When diffusion of the Pd_{Ta}-V_{Ta} complex in bcc tantalum is calculated with r2SCAN meta-GGA, the migration barrier in all three dimensions is 1.51 eV, the maximum E_saddle among steps that move the dopant is 1.51 eV, the diffusional activation energy is 4.28 eV, the vacancy formation energy (VFE) is 3.05 eV and the solute-vacancy binding energy (positive when binding is favorable) is 0.27 eV. We ran RPA+ on HSE06's orbitals on Al migration by the interstitial mechanism in ZrSiO4 (zircon-type, charge +3) (remark: this method missed its lab check) and found that its energy barrier to migration along [0 0 1] is 0.52 eV. When In migration by the interstitial mechanism in InGa7Sb8 (F-43m) (charge: 3, path: the easiest) is calculated with r²SCAN+rVV10 on a learned potential's paths, the migration barrier E_m is 0.74 eV. When W interstitial migration in rhombohedral lanthanum aluminate (2+ charge state, unpaired electrons: 2) is calculated with CCSD(T) embedded in RPA+ (remark: If the spin changes on the way, to 0 unpaired electrons, the barrier in r2SCAN could be as low as 1.05 eV, or lower if opposite spins part; If the spin changes on the way, to 0 unpaired electrons, the barrier in HSE06 could be as low as 1.02 eV, or lower if opposite spins part; The program warned of embedding_open_shell_cut; this method missed its lab check), the energy barrier to migration along [1 2 -1] is 1.62 eV. When In interstitial migration in zinc-blende aluminum arsenide (1+ charge state) is calculated with RPA+ on r²SCAN's orbitals, the migration energy for three-dimensional diffusion is 0.67 eV. We ran r2SCAN meta-GGA on P interstitial migration in rutile germanium dioxide (5+ charge state) (remark: r2SCAN's barrier changed by +0.40 eV from the smaller supercell to the larger, so it may not be converged in the cell's size; this method missed its lab check) and found that its energy barrier to migration along [0 0 1] is 1.69 eV. When Na interstitial migration in rutile tin dioxide (1+ charge state) is calculated with RPA+ on HSE06's orbitals (remark: this method missed its lab check), the energy barrier to migration along [0 0 1] is 0.25 eV. We ran r²SCAN+rVV10 on a learned potential's paths on Ge vacancy migration in rhombohedral germanium telluride (ion charge: 2, path: the easiest) and found that its migration barrier E_m is 1.37 eV. When La vacancy migration in ZrNiAl-type LaPtSn (path: the easiest) is calculated with r²SCAN on a learned potential's paths, the migration barrier E_m is 2.04 eV. When B interstitial migration in 4H-silicon carbide (1+ charge state) is calculated with RPA+ on HSE06's orbitals (remark: this method missed its lab check), the activation energy for migration in the (0 0 1) plane is 0.90 eV. When He interstitial migration in wurtzite aluminum nitride (neutral charge state) is calculated with RPA+ on HSE06's orbitals (remark: this method missed its lab check), the energy barrier to migration along [0 0 1] is 1.79 eV. When Na interstitial migration in bixbyite indium oxide (1+ charge state) is calculated with RPA+ on r²SCAN's orbitals (remark: this method missed its lab check), the migration energy for three-dimensional diffusion is 1.22 eV.